Simulation summary

We ran r²SCAN on AgFeS<sub>2</sub> (silver iron sulfide) in I-4 and found that its unit-cell volume (Z = 4) is 331.0 Å³.
When Ge<sub>2</sub>Rh<sub>2</sub>U in Fmmm is calculated with r²SCAN, the unit-cell volume (Z = 4) is 353.9 Å³.
We ran PBE on YCrO3 in R3c and found that its unit-cell volume (hexagonal axes, Z = 6) is 340.1 Å³.
When SiGe in R-3m is calculated with AM05, the unit-cell volume (hexagonal axes, 12 atoms) is 258.3 Å³.
We ran HSE06 on Ag<sub>2</sub>Cu<sub>2</sub>Ni in Cm and found that its unit-cell volume is 139.5 Å³, its number of atoms in the cell is 10 and its volume per atom is 13.95 Å³.
When Lu<sub>5</sub>Ni<sub>2</sub>Ru<sub>4</sub>Y in I4/mmm is calculated with HSEsol, the unit-cell volume (24 atoms) is 428.1 Å³.
When KNbMoO6 in P1 is calculated with r²SCAN, the unit-cell volume is 615.1 Å³ and the number of atoms in the cell is 45.
We ran LDA on MgS<sub>5</sub>Zn<sub>4</sub> in R3m and found that its unit-cell volume (hexagonal axes) is 578.1 Å³ and its number of formula units Z is 3.
When ZnO (zinc oxide) is calculated with optB88-vdW, the unit-cell volume is 48.67 Å³ and the number of atoms in the cell is 4.
We ran r²SCAN on Hf2C in Fd-3m and found that its unit-cell volume (48 atoms) is 790.1 Å³ and its volume per atom is 16.46 Å³.
We ran PBEsol on B2 nickel monoaluminide in Pm-3m and found that its unit-cell volume is 23.45 Å³, its number of formula units Z is 1 and its volume per atom is 11.72 Å³.
When HgMg<sub>4</sub>S<sub>5</sub> in R-3m is calculated with MACE-MPA-0 (machine-learned potential), the unit-cell volume (hexagonal axes) is 563.1 Å³ and the number of atoms in the cell is 30.